DFT results

formula, space group, case, theory, remark, result
palladium antimonide (PdSb), P21/m, -, DFT (r2SCAN), -, real part of the relative permittivity at 633 nm -14; imaginary part of the dielectric function at 633 nm 20
K2Ni3S4, Fddd, -, r2SCAN+SOC, "The undoped crystal's own electrons and holes change the coefficient by 10 μV/K or more up to 10¹⁸ per cm³ at 600 K and up to 10¹⁹ at 900 K, and the second set's often at heavier doping and lower temperature too. Those values, of which some even have their sign reversed, hang on the gap, and on giving electrons and holes the same relaxation time. r2SCAN usually makes a gap too narrow. HSE06 gives these bands a gap of 2.20 eV", undoped thermopower at 600 K with ∇T along a -138 uV/K; undoped thermopower at 900 K with ∇T along a -196 uV/K; intrinsic Seebeck coefficient along the b axis at 600 K -288 uV/K; intrinsic Seebeck coefficient along the b axis at 900 K -261 uV/K; Seebeck coefficient along c at zero doping and T = 600 K -961 uV/K
Cu3Sn4, C2/m, -, DFT (PBEsol), -, Debye temperature from elastic constants 227.4 K
Ta4Cr2C3P3, C2/c, -, DFT (r2SCAN), -, shortest Cr–C distance 2.17 angstrom; shortest Ta–C distance 2.17 angstrom; shortest Cr–P distance 2.41 angstrom
Na2AlCrF8, Cmmm, -, r2SCAN+U, -, energy above the convex hull 49 meV atom⁻¹; calculated density 3.18 g/cm^3
RbLiPaS3, Cmcm, -, r2SCAN+rVV10, -, average Rb Bader charge 0.83 e; average Li Bader charge 0.87 e; average Pa Bader charge 2.22 e; average S Bader charge -1.31 e
WMoRuPt, Ama2, with the lattice vectors of NbMoRuPt, hybrid DFT (HSE06), -, calculated E_gap 0.00 eV
Y2IrSi, Amm2, "(010) facet, 4.1 Å thick layer", DFT (PBEsol), -, surface energy γ 1.43 J m⁻²
amorphous Ta0.6B0.4O2.1 on 4H-SiC, -, -, r2SCAN with hybrid band edges, a learned potential made the glass, VBO (4H-SiC relative to Ta0.6B0.4O2.1) 2.637 eV
MoSi3C4, Fmm2, Amm2 order, GFN1-xTB (tight binding), -, cell volume per atom 12.1 Å^3/atom
Na3ErV2O8, P21/c, point defect Cd_Na, the study of a defect in HSE06 (with r2SCAN's lattice and size correction), 4f levels left out, donor level below the CBM (HSE06) 1.28 eV; HSE06 energy separation between the deepest defect level and the nearest band edge 1.28 eV
Ca8PN4, F-43m, -, DFT (r2SCAN), -, "band gap pressure coefficient 20.5 meV/GPa; calculated V(dE_g/dV) -1.08 eV; calculated direct-gap volume deformation potential aV -1.00 eV; normalized volume derivative of the magnetic moment, (V/M)(dM/dV) 0.06; bulk modulus 52.4 GPa"
diamminenickel(II) chloride (Ni(NH3)2Cl2), C2/m, -, r2SCAN+U+rVV10, -, "band gap pressure coefficient -31.0 meV/GPa; calculated V(dE_g/dV) 0.82 eV; calculated direct-gap volume deformation potential aV 0.79 eV; normalized volume derivative of the magnetic moment, (V/M)(dM/dV) 0.02; bulk modulus 26.3 GPa"
BaZnP2O7, P-1, "K on Ba's site, in the growth that favours it most", r2SCAN with HSE06 band edges, further charges may be stable, formation energy in the 0 charge state with the Fermi level at the valence band maximum 1.26 eV; formation energy in the -1 charge state with the Fermi level at the valence band maximum 2.75 eV
Cr3Pd, Pm-3n, with the lattice vectors of V3Pd, AM05, doubtful, D(E) averaged from about 0.2 eV below to about 0.2 eV above EF 1.678 states/eV per atom
Fe6IrSi, P4/mmm, -, DFT (r2SCAN), -, average Bader volume of Fe 10.8 Å^3; average Bader volume of Ir 18.2 Å^3; average Bader volume of Si 13.9 Å^3